Computed values

r2SCAN gives Au₃CuGe₄Sr₂ (P4̄m2, no. 115) a reflectance (450 nm) of 38 %, a reflectance (550 nm) of 47 %, a reflectance (633 nm) of 59 % and a reflectance (650 nm) of 61 %.

r2SCAN gives CuAu-type NiPt a reflectance (450 nm) of 64 %, a reflectance (550 nm) of 67 %, a reflectance (633 nm) of 72 % and a reflectance (650 nm) of 72 %.